Pd3Zr7 [P4/mmm]
functional: r²SCAN
unit cell volume: 202.9 Å³
number of formula units Z: 1

ZnCdS2 [P3m1]
functional: PBE
unit cell volume (4 atoms): 91.77 Å³
volume per atom: 22.94 Å³

GaHgBr4 [P-1]
functional: HSE06+D3(BJ)
unit cell volume (12 atoms): 365.2 Å³

In4S3Se3 [P2/m]
functional: PBE+D3(BJ)
unit cell volume: 241.2 Å³
number of atoms in the cell: 10
volume per atom: 24.12 Å³

Ga2Sc2YN5 [R3m]
functional: r²SCAN
unit cell volume (hexagonal axes): 338.2 Å³
number of atoms in the cell: 30
volume per atom: 11.27 Å³

InBaLiSb2 [I-4m2]
functional: PET-OMat-S (machine-learned potential)
unit cell volume: 308.4 Å³
number of atoms in the cell: 10
volume per atom: 30.84 Å³

chalcopyrite ZnGeP2 [I-42d]
functional: PET-OMAD-S (machine-learned potential)
unit cell volume: 315.2 Å³
number of atoms in the cell: 16
volume per atom: 19.70 Å³

Mg2SiS4 [P-3m1]
functional: LDA
unit cell volume: 267.3 Å³
number of atoms in the cell: 14

AlB2-type ZrB2 [P6/mmm]
functional: SevenNet-l3i5 (machine-learned potential)
unit cell volume: 31.08 Å³
number of atoms in the cell: 3

ThCoAl2Si [I4mm]
functional: r²SCAN
unit cell volume (Z = 2): 176.8 Å³
volume per atom: 17.68 Å³

dolomite-type SrSn(BO3)2 [R-3]
functional: r2SCAN+rVV10
unit cell volume (hexagonal axes, 30 atoms): 353.7 Å³

InAg3Y4 [R-3m]
functional: r²SCAN
unit cell volume (hexagonal axes): 590.4 Å³
number of atoms in the cell: 24